First-principles data

When tetragonal V4BeC4 (I4/m) is calculated with DFT (PBEsol), the shear elastic modulus is 103 GPa and the elastic modulus is 269 GPa. We ran hybrid DFT (HSE06) on S on O's site in C20H14O2 (P-1) and found that its (+1/0) charge transition level above the VBM is 0.29 eV and its (+1/0) charge transition level below the CBM is 3.29 eV. We ran r²SCAN+rVV10 with HSE06 band edges on the orthorhombic Sr3P4(110)/stannite Ag2ZnSnS4(110) interface and found that its valence band offset (Sr3P4 relative to Ag2ZnSnS4) is 0.61 eV and its conduction band offset (Sr3P4 relative to Ag2ZnSnS4) is 0.79 eV. When mobile electrons in rhombohedral Ag2Ta4O11 (R-3c) is calculated with HSE06 + SOC, the absolute Seebeck coefficient S(T = 300 K) at doping level N = 1e+18 cm⁻³ is -435 uV/K, the absolute Seebeck coefficient S(T = 300 K) at doping level N = 1e+19 cm⁻³ is -250 uV/K, the absolute Seebeck coefficient S(T = 300 K) at doping level N = 1e+20 cm⁻³ is -150 uV/K and the absolute Seebeck coefficient S(T = 300 K) at doping level N = 1e+21 cm⁻³ is -83 uV/K. When orthorhombic CaPd2Al10 (Cmcm) is calculated with DFT (r2SCAN), the principal EFG component Vzz at the Ca site is -0.61 ×10²¹ V/m², the ηQ(Ca) is 0.84, the magnitude of the Ca quadrupole coupling constant is 0.599 MHz, the highest nuclear quadrupole resonance frequency of calcium is 0.119 MHz, the principal EFG component Vzz at the Pd site is 1.41 ×10²¹ V/m² and the ηQ(Pd) is 0.88. We ran hybrid DFT (HSE06) on tetragonal ZrAgGe2 (P4/nmm) (remark: doubtful) and found that its density of states within about 0.2 eV of the Fermi energy is 0.301 states/eV per atom. We ran DFT (PBEsol) on trigonal AlInWO6 (P312) (-2% (10-10) biaxial strain) (remark: without LO-TO splitting) and found that its highest phonon wavenumber at q = 0 (without LO–TO splitting) is 858 cm-1. We ran r²SCAN with HSE06 band edges on a Si monovacancy (V(Si)) in monoclinic Ca3Si8P14 (P2_1/c) (site 4e, (x, y, z) = (0.08, 0.19, 0.46), μ limit with the lowest defect E_form) (remark: further charges may be stable) and found that its formation energy at the VBM for charge state +2 is 1.00 eV, its formation energy at the VBM for charge state +1 is 0.73 eV, its formation energy at the VBM for charge state 0 is 0.89 eV and its formation energy at the VBM for charge state -2 is 4.48 eV.